DFT results

## Ba₃Al₂Ge₄ (C2/m)
r2SCAN results
states at the Fermi level: 0.52 per eV per atom

## ThGe (100) (Fm3̄m)/Nb₃Te (100) (Pm3̄n) stack
r2SCAN+rVV10 results
work of separation: 2.46 J/m²
shortest distance across: 2.48 Å
contact potential: 0.05 eV